Computed values

At the r2SCAN level, tetragonal InZr2N2 (P4/nmm, no. 129) shows a total spin moment of 0.00 μB/formula unit.
At the PBEsol level, Fe3Co2Ni3 (Pm) (remark: another spin order may be lower) shows a net magnetic moment of 12.35 μB per formula unit.
At the r2SCAN+U level, Ni3O4 (C2/m) shows a net moment per formula unit of 2.00 μB.
At the GAM level, L10 NiFe (P4/mmm, no. 123) (remark: not the ground state) shows a magnetic moment of 0.00 μB per formula unit.